Simulation summary

Within SevenNet-l3i5+D3(BJ) (machine-learned potential), corundum-type diindium trioxide (R-3c, no. 167) is found to have a cell volume V (hexagonal axes) of 391.2 Å³ and a number of atoms in the cell of 30. Sn8PtCu (C222, no. 21) was studied in N12, where its unit cell volume (20 atoms) equals 465.6 Å³ and its volume per atom equals 23.28 Å³. ordered Ag3CrO4Br0.5Cl0.5 (P4mm, no. 99) was studied in PBE, where its cell volume V (18 atoms) equals 302.3 Å³ and its volume per atom equals 16.80 Å³. Within MACE-MPA-0 (machine-learned potential), HgPbSnO2Cl2 (Cm, no. 8) is found to have a volume of the conventional unit cell (Z = 2) of 318.8 Å³. CrAs (Pnma) was studied in PET-OMat-S (machine-learned potential), where its cell volume V (Z = 4) equals 122.0 Å³. PtNiV6 (Pm-3, no. 200) was studied in HSE06, where its conventional cell volume equals 103.4 Å³ and its number of formula units Z equals 1. Be8RhLi (P-6m2, no. 187) was studied in PBE, where its volume of the unit cell (20 atoms) equals 182.0 Å³ and its volume per atom equals 9.100 Å³. Within r2SCAN, beryllium silicon nitride (BeSiN2) (P41212, no. 92) is found to have a cell volume V (16 atoms) of 138.4 Å³. lithium antimony hexafluoride (LiSbF6) (Fm-3m, no. 225) was studied in PBEsol, where its conventional cell volume equals 483.3 Å³, its number of atoms in the cell equals 32 and its volume per atom equals 15.10 Å³. NiCo2TiSi5 (P3m1, no. 156) was studied in PBEsol, where its unit cell volume equals 118.7 Å³ and its number of formula units Z equals 1. Within LDA, GeSc2Se2Te2 (R-3m, no. 166) is found to have a conventional cell volume (hexagonal axes) of 567.3 Å³, a number of formula units Z of 3 and a volume per atom of 27.01 Å³. Within PET-OMAD-S (machine-learned potential), Na2AgCl3 (P-3m1, no. 164) is found to have a unit cell volume of 128.5 Å³, a number of atoms in the cell of 6 and a volume per atom of 21.42 Å³.